Computed values

Within B1WC, C8H9NOS in P-1 (at 1.5 GPa) is found to have a calculated smallest direct gap of 4.417 eV.